Computed values

Compound  Space group  Case  Functional  Phonon-induced electrical resistivity parallel to the basal plane at 300 K [μΩ-cm]  Phonon-limited resistivity along the c axis at 300 K [μΩ-cm]  λe-ph  Mean free path of electrons at 300 K [nm]
TiNbRu4Al2  P4/mmm  -  DFT-r2SCAN  20.04  21.67  0.276  7.413
Y2SbTe  R-3m  -  DFT-r2SCAN  21.59  24.14  0.298  8.738
L10 VPt  -  -  DFT-PBEsol  12.02  12.17  0.322  8.657
lanthanum copper gallium germanide (LaCu2GaGe)  I4mm, tetragonal  on the lattice of LaRh2GaGe  DFT-r2SCAN  18.29  12.99  0.361  9.370
hafnium tantalum aluminum carbide (HfTaAlC)  P-6m2, hexagonal  on the lattice of TiTaAlC  DFT-PBEsol  19.41  25.66  0.272  10.57
titanium germanide (Ti2Ge)  P-62m, hexagonal  -  DFT-r2SCAN  93.65  16.39  0.230  6.751
zirconium tantalum aluminum carbide (ZrTaAlC)  P-6m2, hexagonal  -  DFT-r2SCAN  34.62  55.14  0.517  5.436
Ru5Ni intermetallic  P-6m2, hexagonal  on the lattice of Ru5Pt  DFT-PBEsol  11.33  17.42  0.465  5.062
titanium gold gallium carbide (Ti4AuGaC2)  P-6m2, hexagonal  -  DFT-r2SCAN  41.84  84.62  1.579  3.700
HfZrZn2 intermetallic  P4mm, tetragonal  -  DFT-r2SCAN  35.46  70.02  0.597  3.787